Computed values

trigonal As₂CaCu₂Na (P3̄m1)
functional: r²SCAN
net moment: 0.00 μB/formula unit

delafossite CuAlO2 (R-3m)
functional: B3LYP
net moment: 0.00 μB/formula unit